1. FeCdGa5 [Ama2]: PBEsol unit cell volume 443.1 Å³, number of formula units Z 4, volume per atom 15.83 Å³
2. CaPdCu2 [R3m, rhombohedral]: r²SCAN volume of the conventional unit cell (hexagonal axes) 224.0 Å³, number of atoms in the cell 12
3. Ba2ZrTiO6 [P4mm, tetragonal]: PBE cell volume V 142.1 Å³, number of formula units Z 1
4. Ti2TaSiGe5 [C2]: HSE06 unit-cell volume (Z = 2) 277.3 Å³, volume per atom 15.40 Å³
5. cubic TiAl3: SCAN cell volume (Z = 1) 61.63 Å³
6. TaOsGe [Ima2, orthorhombic]: r²SCAN cell volume V (36 atoms) 556.6 Å³
7. Zn2GeSiN4 [P21]: PBEsol conventional cell volume 172.6 Å³, number of formula units Z 2
8. Pd5CuAu6 [Immm, orthorhombic]: r²SCAN cell volume (Z = 2) 382.1 Å³, volume per atom 15.92 Å³
9. Ba3Gd4O9 [R3]: PBE unit cell volume (hexagonal axes) 864.0 Å³, number of formula units Z 3, volume per atom 18.00 Å³
10. CaMg2Sb2 [P-3m1, trigonal]: r2SCANh unit cell volume 141.9 Å³, number of atoms in the cell 5, volume per atom 28.38 Å³
11. AlS [I4/mmm, tetragonal]: WC cell volume 137.3 Å³, number of formula units Z 4, volume per atom 17.16 Å³
12. zinc-blende GaN [F-43m]: revPBE+D3 unit cell volume (Z = 4) 95.52 Å³
13. V5Pd [C2/m, monoclinic]: PBEsol conventional cell volume 158.0 Å³, number of formula units Z 2, volume per atom 13.17 Å³
14. BaRh2Ge2As4 [Pc, monoclinic]: r²SCAN volume of the unit cell (Z = 2) 399.4 Å³
15. Ti2TaVSi4 [Pmmm, orthorhombic]: AM05 cell volume V (Z = 1) 112.1 Å³
16. Mo4RuB4 [C2/m, monoclinic]: r²SCAN volume of the unit cell 385.9 Å³, number of formula units Z 4